Simulation summary

| crystal | method | shortest interfacial contact distance [Å] | dipole potential step across the interface [eV] |
|---|---|---|---|
| TaB(010)/orthorhombic perovskite BaTiO₃(100) interface | r²SCAN+rVV10 | 2.01 | 0.28 |
| WN(0001)/Lu₂Si₂O₇(110) interface | r²SCAN+rVV10 | 2.06 | 1.74 |
| Pd₂₀Te₇(01-12)/PbZrO₃(100) interface | r²SCAN+rVV10 | 2.16 | 0.778 |
| Pm-3m NbRh3(110) on R-3m B6As(10-11) | r²SCAN+rVV10 | 2.13 | -1.23 |